When Mg_Na in CdNaAs (Pnma) (growth conditions giving the lowest defect formation energy) is calculated with r²SCAN with HSE06 band edges, the E_form at the VBM (q = +1) is 0.25 eV and the E_form at the VBM (q = 0) is 0.48 eV.